Calculated properties

We ran MS-PBEl on Mg2YAs2 [P-3m1] and found that its volume is 22.6 Å³ per atom.